Simulation summary

Within r2SCAN with HSE06 band edges, Er on In's site in BaInGaF6 (P3m1) (in the growth that favours it most) (remark: further charges may be stable) is found to have a formation energy E_f of the defect with charge +2 for a Fermi level at the top of the valence band of -1.59 eV, a formation energy E_f of the defect with charge +1 for a Fermi level at the top of the valence band of 1.61 eV and a formation energy E_f of the defect with charge 0 for a Fermi level at the top of the valence band of 3.33 eV.
Within r2SCAN+rVV10 with HSE06 band edges, NaCl (100) [Fm-3m] grown on ScVO4 (101) [I41/amd] is found to have a valence band offset ΔE_v (positive if lower in ScVO4) of -0.177 eV and a conduction band offset ΔE_c (positive if lower in ScVO4) of 2.37 eV.